Simulation summary

1. ordered Mg0.75Hg0.25Te (P-43m, #215): GGA-PBEsol overall Grueneisen parameter (T = 300 K) 0.333, constant-pressure heat capacity (Cp) at 300 K 47.50 J/(mol K), entropy S at T = 298.15 K 85.08 J/(mol K)
2. indium trifluoride (InF3) (R-3c, #167): GGA-PBEsol overall Grueneisen parameter (T = 300 K) 0.511, constant-pressure heat capacity (Cp) at 300 K 87.28 J/(mol K), entropy S at T = 298.15 K 110.60 J/(mol K) [measured: heat capacity 92 J/(mol K) (298 K), standard entropy 110 J/(mol K) (298 K)]